Computed values

TaSiC2 (R3m)
functional: DFT-PBEsol
entropy at 298.15 K: 66.96 J/(mol K)

CaMg2Sb2 (P-3m1)
functional: r2SCAN+rVV10
lattice vibrational entropy at 50 K: 20.0 J/(mol K)
lattice vibrational entropy at 100 K: 62.0 J/(mol K)
lattice vibrational entropy at 200 K: 130.0 J/(mol K)
lattice vibrational entropy at 298 K: 175.5 J/(mol K)
lattice vibrational entropy at 600 K: 260.0 J/(mol K)
lattice vibrational entropy at 1000 K: 323.0 J/(mol K)

aluminium nitride (AlN) (Fm-3m)
functional: r2SCAN, harmonic, at constant volume
constant-volume heat capacity at 298 K (r2SCAN, harmonic approximation): 31.4 J/(mol K)
measured: AlN (wurtzite, P63mc): heat capacity 30.1 J/(mol K) (298 K)

PbSi3 (Fmm2)
functional: PET-OMAD-S (machine-learned potential)
min. optical phonon freq. at Γ (imag. as negative): 74.69 cm⁻¹
linear CTE α_avg (300 K): 0.673 ppm/°C
overall Grueneisen parameter (T = 300 K): 0.083
Cp at 300 K: 87.36 J/(mol K)
entropy at 298.15 K: 122.80 J/(mol K)

ScWRu (Imma)
functional: PBEsol+DMFT
γ: 6.075 mJ/(mol K²)

CaIn4Ga2 (Cmmm)
functional: DFT (r2SCAN)
distance to the convex hull: 99 meV atom⁻¹
atomization energy per atom: 2.66 eV/atom
density of states at the Fermi energy: 0.44 per eV per atom
bare electronic specific heat coefficient γ: 7.21 mJ/(mol K²)
density: 6.14 g/cm3

aluminum fluoride oxide (AlOF) (P-6m2)
functional: r2SCAN, harmonic, at constant volume
constant-volume heat capacity at 298 K (r2SCAN, harmonic approximation): 51.0 J/(mol K)

BaGaTeO6 (P-31c)
functional: DFT (r2SCAN)
constant-volume heat capacity at 50 K: 39.6 J/(mol K)
constant-volume heat capacity at 100 K: 85.5 J/(mol K)
constant-volume heat capacity at 200 K: 144.0 J/(mol K)
constant-volume heat capacity at 298 K: 176.4 J/(mol K)
constant-volume heat capacity at 600 K: 209.7 J/(mol K)
constant-volume heat capacity at 1000 K: 218.7 J/(mol K)

NbCo (Pmma)
functional: PBEsol+DMFT
γ: 6.216 mJ/(mol K²)

ScNi5P2 (Immm)
functional: DFT (r2SCAN)
distance to the convex hull: 38 meV atom⁻¹
atomization energy per atom: 4.97 eV/atom
density of states at the Fermi energy: 0.65 per eV per atom
bare electronic specific heat coefficient γ: 12.32 mJ/(mol K²)
density: 6.85 g/cm3

Pb2As3O6Br (P21/m)
functional: DFT (r2SCAN)
constant-volume heat capacity at 50 K: 90 J/(mol K)
constant-volume heat capacity at 100 K: 148 J/(mol K)
constant-volume heat capacity at 200 K: 212 J/(mol K)
constant-volume heat capacity at 298 K: 246 J/(mol K)
constant-volume heat capacity at 600 K: 282 J/(mol K)
constant-volume heat capacity at 1000 K: 293 J/(mol K)

Mg2Zr2Mn (I4/mmm), uniaxial strain ε = -2% along [110]
functional: PBEsol+DMFT
γ: 9.785 mJ/(mol K²)

Ti4Nb4Mo4CoCu3 (P-43m)
functional: PBEsol+DMFT
γ: 59.81 mJ/(mol K²)

Hf2Ir2CoNiAl2 (P-4m2), uniaxial strain ε = +1% along [100]
functional: PBEsol+DMFT
γ: 22.616 mJ/(mol K²)

CuAg12Au5 (C2/m)
functional: DFT (r2SCAN)
distance to the convex hull: 24 meV atom⁻¹
atomization energy per atom: 3.12 eV/atom
density of states at the Fermi energy: 0.23 per eV per atom
bare electronic specific heat coefficient γ: 9.7 mJ/(mol K²)
density: 12.68 g/cm3
formation enthalpy with spin-orbit coupling: -0.036 eV/atom

Ba4GdPd3O12 (C2/m)
functional: DFT (r2SCAN)
distance to the convex hull: 4 meV atom⁻¹
atomization energy per atom: 4.94 eV/atom
density of states at the Fermi energy: 0.41 per eV per atom
bare electronic specific heat coefficient γ: 19.4 mJ/(mol K²)
density: 6.78 g/cm3

non-crystalline Zn0.69Ga0.19Sn0.12O1.215
functional: r2SCAN+rVV10
remark: a learned potential made the glass
vibrational entropy at 300 K: 2.67 k_B per atom
ZPE: 61.8 meV atom⁻¹

NiV(PO4)2 (P21/m)
functional: r2SCAN+U
constant-volume heat capacity at 50 K: 18 J/(mol K)
constant-volume heat capacity at 100 K: 67 J/(mol K)
constant-volume heat capacity at 200 K: 145 J/(mol K)
constant-volume heat capacity at 298 K: 193 J/(mol K)
constant-volume heat capacity at 600 K: 258 J/(mol K)
constant-volume heat capacity at 1000 K: 282 J/(mol K)

copper diphosphide (CuP2) (C2/c)
functional: DFT (r2SCAN)
distance to the convex hull: 104 meV atom⁻¹
atomization energy per atom: 3.62 eV/atom
density of states at the Fermi energy: 0.36 per eV per atom
bare electronic specific heat coefficient γ: 2.52 mJ/(mol K²)
density: 4.36 g/cm3
measured: CuP2 (phase not stated): density 4.2 g/cm³ (monoclinic crystals)

Y4Ga2Ge5 (P2/m)
functional: DFT (r2SCAN)
distance to the convex hull: 0.0 meV atom⁻¹
atomization energy per atom: 4.56 eV/atom
density of states at the Fermi energy: 0.25 per eV per atom
bare electronic specific heat coefficient γ: 6.6 mJ/(mol K²)
density: 6.10 g/cm3

La2Pt2Te (P4/mbm)
functional: r2SCAN+rVV10
distance to the convex hull: 88 meV atom⁻¹
atomization energy per atom: 5.98 eV/atom
density of states at the Fermi energy: 0.30 per eV per atom
bare electronic specific heat coefficient γ: 3.55 mJ/(mol K²)
density: 10.63 g/cm3
formation enthalpy with spin-orbit coupling: -1.297 eV/atom

Sr3Ga8 (Immm)
functional: DFT (r2SCAN)
distance to the convex hull: 3 meV atom⁻¹
atomization energy per atom: 3.10 eV/atom
density of states at the Fermi energy: 0.30 per eV per atom
bare electronic specific heat coefficient γ: 7.8 mJ/(mol K²)
density: 5.31 g/cm3

Ba2YAlO5 (P21/c)
functional: DFT (r2SCAN)
lattice vibrational entropy at 50 K: 22.5 J/(mol K)
lattice vibrational entropy at 100 K: 70.2 J/(mol K)
lattice vibrational entropy at 200 K: 157.5 J/(mol K)
lattice vibrational entropy at 298 K: 224.1 J/(mol K)
lattice vibrational entropy at 600 K: 363.6 J/(mol K)
lattice vibrational entropy at 1000 K: 473.4 J/(mol K)

Cs2BaPb4 (Cmcm)
functional: DFT (r2SCAN)
distance to the convex hull: 52 meV atom⁻¹
atomization energy per atom: 2.55 eV/atom
density of states at the Fermi energy: 0.26 per eV per atom
bare electronic specific heat coefficient γ: 4.27 mJ/(mol K²)
density: 6.26 g/cm3
formation enthalpy with spin-orbit coupling: -0.489 eV/atom

Ca2Pd3Au9 (C222)
functional: DFT (r2SCAN)
distance to the convex hull: 0.0 meV atom⁻¹
atomization energy per atom: 3.82 eV/atom
density of states at the Fermi energy: 0.21 per eV per atom
bare electronic specific heat coefficient γ: 6.9 mJ/(mol K²)
density: 13.72 g/cm3
formation enthalpy with spin-orbit coupling: -0.447 eV/atom

Sc3SnO (Pm-3m)
functional: DFT (r2SCAN)
min. optical phonon freq. at Γ (imag. as negative): 145.7 cm⁻¹
linear CTE α_avg (300 K): 14.14 ppm/°C
overall Grueneisen parameter (T = 300 K): 2.064
Cp at 300 K: 120.05 J/(mol K)
entropy at 298.15 K: 155.95 J/(mol K)

BaIrAl3 (Pm-3m)
functional: DFT (r2SCAN)
distance to the convex hull: 100 meV atom⁻¹
atomization energy per atom: 4.54 eV/atom
density of states at the Fermi energy: 0.17 per eV per atom
bare electronic specific heat coefficient γ: 2.05 mJ/(mol K²)
density: 6.04 g/cm3
formation enthalpy with spin-orbit coupling: -0.542 eV/atom

non-crystalline Al0.56P0.24Si0.13La0.07O1.805
functional: r2SCAN+rVV10
remark: a learned potential made the glass
vibrational entropy at 300 K: 1.76 k_B per atom
ZPE: 96.1 meV atom⁻¹

Au4InSn5 (Immm)
functional: DFT (r2SCAN)
distance to the convex hull: 57 meV atom⁻¹
atomization energy per atom: 3.33 eV/atom
density of states at the Fermi energy: 0.36 per eV per atom
bare electronic specific heat coefficient γ: 8.5 mJ/(mol K²)
density: 9.72 g/cm3
formation enthalpy with spin-orbit coupling: -0.100 eV/atom

Ni7SbAs2 (I4/mmm)
functional: DFT (r2SCAN)
distance to the convex hull: 20 meV atom⁻¹
atomization energy per atom: 4.27 eV/atom
density of states at the Fermi energy: 0.66 per eV per atom
bare electronic specific heat coefficient γ: 15.6 mJ/(mol K²)
density: 8.75 g/cm3
formation enthalpy with spin-orbit coupling: -0.182 eV/atom

In2SnBi3 (P21/m)
functional: r2SCAN+rVV10
distance to the convex hull: 67 meV atom⁻¹
atomization energy per atom: 2.69 eV/atom
density of states at the Fermi energy: 0.48 per eV per atom
bare electronic specific heat coefficient γ: 6.72 mJ/(mol K²)
density: 9.16 g/cm3
formation enthalpy with spin-orbit coupling: 0.037 eV/atom

BaCaMg (I4mm)
functional: DFT (r2SCAN)
distance to the convex hull: 40 meV atom⁻¹
atomization energy per atom: 1.97 eV/atom
density of states at the Fermi energy: 0.83 per eV per atom
bare electronic specific heat coefficient γ: 5.88 mJ/(mol K²)
density: 2.63 g/cm3